Formula  Space group  Method  Photoluminescence (PL) emission energy of divalent manganese from r2SCAN with a Hubbard U correction [eV]
Be1 F4 Lu1 O4 P1 Zn1  Pmma, #51  r²SCAN+U, scaled to measurement  2.42
Ga2 O6 Sr3  R-3c, #167  r²SCAN+U, scaled to measurement  2.17
Cs1 F7 Hf1 Mg1  Cmcm, #63  r²SCAN+U, scaled to measurement  2.15